Computed values

Task: estimate the r²SCAN result for SrPdZn2Ga (Imm2).
Answer: n(Ga 4p) per atom summed over filled states 3.0 and centre of gravity of the occupied Ga 4p states with respect to the Fermi energy -2.32 eV

Q: What does r²SCAN give for Ti₄Zn₃Ga (Pmmm, no. 47)?
A: The n(Ti 3d) per atom summed over filled states is 3.1, the centre of gravity of the occupied Ti 3d states with respect to the Fermi energy is -1.60 eV, the n(Zn 3d) per atom summed over filled states is 9.9, the centre of gravity of the occupied Zn 3d states with respect to the Fermi energy is -7.31 eV, the n(Ga 4s) per atom summed over filled states is 1.3 and the centre of gravity of the occupied Ga 4s states with respect to the Fermi energy is -6.97 eV.

Q: What does r²SCAN give for La₆PdAu₂C (P2₁/c, no. 14)?
A: The n(La 5d) per atom summed over filled states is 2.1, the centre of gravity of the occupied La 5d states with respect to the Fermi energy is -1.76 eV, the n(La 4f) per atom summed over filled states is 0.2, the centre of gravity of the occupied La 4f states with respect to the Fermi energy is -1.80 eV, the n(Pd 4d) per atom summed over filled states is 9.2 and the centre of gravity of the occupied Pd 4d states with respect to the Fermi energy is -3.73 eV.

Task: estimate the r²SCAN result for Y₂AlGe₂ (P4/mbm, no. 127).
Answer: n(Y 4d) per atom summed over filled states 2.2, centre of gravity of the occupied Y 4d states with respect to the Fermi energy -2.70 eV, n(Al 3p) per atom summed over filled states 2.1, centre of gravity of the occupied Al 3p states with respect to the Fermi energy -3.71 eV, n(Ge 4s) per atom summed over filled states 1.3 and centre of gravity of the occupied Ge 4s states with respect to the Fermi energy -9.39 eV